1. HgGeBi<sub>2</sub> (I-42d, tetragonal): r2SCAN+rVV10 unit cell volume (16 atoms) 550.6 Å³
2. ordered Cs<sub>0.5</sub>Na<sub>0.5</sub>VO<sub>3</sub> (C2/c, monoclinic): r2SCAN conventional cell volume (40 atoms) 668.4 Å³
3. ZnPdRhAl (F-43m, cubic): r2SCAN+rVV10 unit cell volume 215.2 Å³, number of formula units Z 4, volume per atom 13.45 Å³
4. jalpaite CuAg<sub>3</sub>S<sub>2</sub>: revPBE+D3 conventional cell volume (48 atoms) 806.9 Å³
5. SnPtBaGe<sub>2</sub> (I4mm, tetragonal): HSE06 volume of the unit cell (10 atoms) 233.4 Å³
6. V<sub>2</sub>Ni (Fm-3m, cubic): PBEsol volume of the conventional unit cell (Z = 4) 167.5 Å³
7. Sr<sub>3</sub>SiH<sub>2</sub> (Cmcm, orthorhombic): PET-OMat-S (machine-learned potential) cell volume 613.0 Å³, number of formula units Z 4, volume per atom 25.54 Å³
8. SnAgCe (P6<sub>3</sub>mc, hexagonal): r2SCAN unit cell volume (Z = 2) 155.3 Å³
9. Nb<sub>2</sub>SbO<sub>7</sub>F (Amm2, orthorhombic): SevenNet-0 (machine-learned potential) volume of the conventional unit cell (Z = 2) 278.7 Å³, volume per atom 12.67 Å³
10. AlCoZr<sub>4</sub> (P4/mcc, tetragonal): r2SCAN unit cell volume (Z = 2) 237.4 Å³, volume per atom 19.78 Å³
11. AlIn<sub>2</sub>YN<sub>4</sub> (Pm, monoclinic): HSE06 cell volume (Z = 1) 116.6 Å³, volume per atom 14.58 Å³
12. Nb (Cccm, orthorhombic): LDA unit cell volume (12 atoms) 209.2 Å³